DFT results

According to DFT (r2SCAN), TaCuGa (space group #63) has a formation energy from the elements of -0.26 eV/atom. At the revPBE level, molybdenum tribromide (MoBr3) (space group #59) (remark: it relaxed far from the starting structure) shows a formation energy from the elements of -0.62 eV/atom. As measured, MoBr3 (phase not stated) has a formation enthalpy of -283.7 kJ/mol (298.15 K, equilibrium measurements).